Computed values

According to r2SCAN+rVV10, orthorhombic HgCdAsBr (space group Pmma) has an EFG tensor eigenvalue V$_{zz}$ for Cd of -15.3 ×10²¹ V/m², a (V$_{xx}$ − V$_{yy}$)/V$_{zz}$ at the Cd site of 0.59, an EFG tensor eigenvalue V$_{zz}$ for As of -5.25 ×10²¹ V/m², a (V$_{xx}$ − V$_{yy}$)/V$_{zz}$ at the As site of 0.62, an As NQCC (absolute value) of 39.5 MHz and a highest NQR transition frequency for As of 21.0 MHz. At the DFT (r2SCAN) level, rhombohedral barium technetium fluoride BaTcF$_{6}$ (space group R$\bar{3}$) shows a Tc NQCC (absolute value) of 8.39 MHz, a highest NQR transition frequency for Tc of 1.40 MHz, an EFG tensor eigenvalue V$_{zz}$ for F of 10.5 ×10²¹ V/m² and a (V$_{xx}$ − V$_{yy}$)/V$_{zz}$ at the F site of 0.30. According to DFT (r2SCAN), hexagonal hafnium selenide HfSe (space group P$\bar{6}$m2) has a shear modulus of elasticity of 82.8 GPa, an E of 207 GPa, a Poisson ratio (ν) of 0.25, a density of 11.1 g/cm^3, a modulus of hydrostatic compression of 135 GPa and an elastic anisotropy index Aᵁ of 0.75. According to DFT (r2SCAN), rhombohedral NaCrSeS (space group R3m) (evaluated at temperature T = 600 K) has a 50% thermal conductivity accumulation frequency of 88 cm-1 and a 90% thermal conductivity accumulation frequency of 151 cm-1. According to DFT (r2SCAN), TlCr3S5 (space group C2/m) (at 300 K) has a 50% thermal conductivity accumulation frequency of 126 cm-1 and a 90% thermal conductivity accumulation frequency of 204 cm-1. According to r2SCAN+rVV10 with HSE06 band edges, a H interstitial defect (H$_\text{i}$) in monoclinic barium tin telluride Ba$_{5}$SnTe$_{6}$ (space group C2/m) (defect formation energy minimized over growth conditions) has a formation energy for E$_{F}$ in the middle of the band gap of 1.61 eV. At the DFT (r2SCAN) level, YTaN2 (space group Pnma) shows an unscreened free-electron (Drude) plasma energy of 1.65 eV, a smallest eigenvalue of the unscreened plasma frequency tensor of 1.31 eV, a lowest plasmon excitation energy of 14.80 eV, a solar absorptance of an opaque sample of 54 %, a visible light transmission (VLT) through a 10 nm film of 36 % and a hyperbolic bandwidth of 0.00 eV. At the DFT (r2SCAN) level, cubic calcium tantalum oxide Ca$_{4}$Ta$_{6}$O$_{19}$ (space group I23) shows a density of 6.49 g/cm^3, an energy relative to competing phases of 117 meV/atom and a crystal binding energy relative to isolated atoms of 6.98 eV atom⁻¹. At the rev-vdW-DF2 level, hexagonal cobalt gallium sulfide Co$_{2}$Ga$_{2}$S$_{5}$ (space group P6$_{3}$/mmc) shows a calculated band gap E$_{g}$ of 0.0 eV. According to r2SCAN+rVV10, Cs2ZnSn3Se8 (space group P212121) has a ΔE$_{f}$ of -0.8 eV atom⁻¹. At the hybrid DFT (HSE06) level, orthorhombic calcium diselenite (011) (space group Pbca) (terminated by half a plane of O, with half a plane of O and Se beneath, from the bulk band edges) shows a surface IP of 7.1 eV. At the DFT (r2SCAN) level, PdCu7 (space group Fm-3m) shows an interband imaginary permittivity ε″ at 3 eV of 7.5 and an interband imaginary permittivity ε″ at 5 eV of 5.9. At the DFT (r2SCAN) level, monoclinic sodium manganese sulfide NaMn$_{2}$S$_{4}$ (space group P2/m) shows a calculated band gap E$_{g}$ of 0.0 eV. According to r2SCAN+rVV10 with HSE06 band edges, a Mo vacancy (V$_\text{Mo}$) in 3R-molybdenum diselenide (defect formation energy minimized over growth conditions) has a formation energy (charge -4, Fermi level at VBM) of 7.76 eV. According to PET-MAD-S 1.6 (machine-learned potential), tetragonal intermetallic AuCu$_{2}$Zn (space group I4/mmm) has a stiffness matrix element C44 of 54.68 GPa, an isotropic Poisson ratio (VRH) of 0.351, a longitudinal wave velocity of the polycrystalline aggregate of 3.919 km/s, a v$_{t}$ (polycrystal) of 1.877 km/s and a Debye temperature from elastic wave velocities of 263.4 K. According to PBE0, a vacancy–vacancy defect pair (V$_\text{O}$–V$_\text{Ga}$) in monoclinic gallium oxide (remark: v_Ga–v_O can rearrange into a lower defect) has a metastable E(+/0) - E$_{VBM}$ of 1.31 eV. According to HSE06+D3(BJ), monoclinic WV$_{2}$S$_{2}$Se$_{4}$ (space group Cm) has a magnetic moment per atom of 0.2 μ_B/atom. At the DFT (r2SCAN) level, orthorhombic strontium magnesium germanide SrMgGe (space group Pnma) (evaluated at temperature T = 600 K) shows a third-order anharmonic force in classically sampled thermal configurations as a percent of the harmonic force of 25, a four-phonon percentage of the total scattering rate of heat-carrying phonons of 12 and a coherence contribution to lattice thermal conductivity in percent of 12. At the r2SCAN+U+rVV10 level, tetragonal thallium molybdenum bromide Tl$_{2}$MoBr$_{6}$ (space group I4/m) shows an EFG tensor eigenvalue V$_{zz}$ for Tl of -1.98 ×10²¹ V/m², a (V$_{xx}$ − V$_{yy}$)/V$_{zz}$ at the Tl site of 0.01, an EFG tensor eigenvalue V$_{zz}$ for Mo of -11.1 ×10²¹ V/m², a (V$_{xx}$ − V$_{yy}$)/V$_{zz}$ at the Mo site of 0.00, a Mo NQCC (absolute value) of 5.91 MHz and a highest NQR transition frequency for Mo of 1.77 MHz. At the DFT (r2SCAN) level, BaLaPd2As2 (space group P-3m1) (remark: metallic, and in good metals electrons carry most of the heat) shows an electronic part of the thermal conductivity at 300 K derived from the electrical resistivity via the W–F law of 29 W/(m K), a B/G ratio of 2.29, a speed of sound (longitudinal) of 4.15 km/s, a shear wave velocity of 2.18 km/s, an average sound velocity of 2.44 km/s, a Debye temperature of 250 K and a minimum lattice contribution to the thermal conductivity of 0.56 W/(m K). At the r2SCAN+U level, monoclinic strontium nickel fluoride Sr$_{2}$Ni$_{3}$F$_{10}$ (space group C2/m) shows a b-axis hole effective mass of 10 mₑ and a hole effective mass along a of 26 mₑ. At the r2SCAN with HSE06 band edges level, a P self-interstitial (P$_\text{i}$) in tetragonal gallium aluminum phosphide GaAlP$_{2}$ (space group P$\bar{4}$m2) (remark: further charges may be stable) shows a free-to-bound emission linewidth at 300 K (hole capture in charge state -1) of 0.26 eV. At the HSE06 + SOC level, the In$_{0.25}$Al$_{0.75}$As$_{0.875}$Sb$_{0.125}$/AlAs$_{0.75}$Sb$_{0.25}$ heterojunction (substrate: In$_{0.4375}$Al$_{0.5625}$As(001)) shows a conduction-band edge of the second layer above that of the first layer of -0.137 eV, a valence-band edge of the first layer above that of the second layer of -0.027 eV, a calculated E$_{g}$(first layer) of 1.710 eV and a calculated E$_{g}$(second layer) of 1.546 eV. According to hybrid DFT (HSE06), RbNa2CeBr6 (space group R3) has a calculated band gap E$_{g}$ of 4.8 eV.